orthorhombic LiNiSnO₄ (space group Imma, #74); r2SCANh; unit cell volume 303.5 Å³; number of atoms in the cell 28; volume per atom 10.84 Å³
rhombohedral Ba₂TlNbO₆ (space group R3̄, #148); MACE-MPA-0 (machine-learned potential); unit cell volume (hexagonal axes, Z = 3) 470.5 Å³; volume per atom 15.68 Å³
LaAu2 (space group P6/mmm); AM05; unit cell volume 69.33 Å³; number of formula units Z 1
VPt5P (space group P4/mmm); DFT (r2SCAN); unit cell volume 105.6 Å³; number of atoms in the cell 7
Ca2FeNi3P4 (space group P-4m2); DFT (r2SCAN); unit cell volume 145.7 Å³; number of atoms in the cell 10; volume per atom 14.57 Å³
InGa4As3NSb (space group Cm); PET-OMAD-S (machine-learned potential); unit cell volume (Z = 2) 439.2 Å³
rhombohedral Zn₅SSe₂Te₂ (space group R3m, #160); DFT (PBEsol); unit cell volume (hexagonal axes) 716.0 Å³; number of formula units Z 3; volume per atom 23.87 Å³
La2CoTiS5 (space group Pmc21); r2SCAN+rVV10; unit cell volume (Z = 2) 357.5 Å³; volume per atom 19.86 Å³
Ba2CaRuS6 (space group I4/m); DFT (r2SCAN); unit cell volume (20 atoms) 480.4 Å³
trigonal PbHg₅S₄Se₂ (space group P3m1, #156); DFT (r2SCAN); unit cell volume (12 atoms) 343.8 Å³
tetragonal Sr₂ZnF₆ (space group I4/mmm, #139); DFT (r2SCAN); unit cell volume (Z = 2) 246.2 Å³
tetragonal Co₂HfGa (space group P4/mmm, #123); BLYP; unit cell volume 57.76 Å³; number of atoms in the cell 4
hexagonal ScCoP (space group P6̄2m, #189); DFT (r2SCAN); unit cell volume (Z = 3) 123.9 Å³
tetragonal Ca₅Ga₆V₄O₂₄ (space group I4₁22, #98); hybrid DFT (HSE06); unit cell volume 1875 Å³; number of formula units Z 4
rhombohedral Ca₄AgAu₂Bi (space group R3̄m, #166); hybrid DFT (HSE06); unit cell volume (hexagonal axes, 24 atoms) 650.1 Å³; volume per atom 27.09 Å³
tetragonal Nb₄CrSi₃ (space group I4/mcm, #140); DFT (r2SCAN); unit cell volume 489.9 Å³; number of atoms in the cell 32
cubic rubidium borohydride (space group F4̄3m, #216); DFT (r2SCAN); unit cell volume (Z = 4) 333.4 Å³
hexagonal CaCdSb (space group P6̄2m, #189); PBE+D3(BJ); unit cell volume 243.8 Å³; number of formula units Z 3; volume per atom 27.09 Å³
Hf2TiPd4As4 (space group Pm); DFT (r2SCAN); unit cell volume 193.1 Å³; number of formula units Z 1
Ru3Ni (space group Pmm2); DFT-LDA; unit cell volume 49.87 Å³; number of atoms in the cell 4
WTaSi2 (space group P-6m2); DFT (PBEsol); unit cell volume 60.61 Å³; number of formula units Z 1
B2 zirconium cobalt; DFT (r2SCAN); unit cell volume (2 atoms) 33.06 Å³; volume per atom 16.53 Å³
tetragonal Fe₅GaAl₄ (space group P4/mmm, #123); DFT (r2SCAN); unit cell volume 127.9 Å³; number of formula units Z 1; volume per atom 12.79 Å³
tetragonal La₂ZnSb₄ (space group P4̄m2, #115); r2SCAN+rVV10; unit cell volume (Z = 1) 199.0 Å³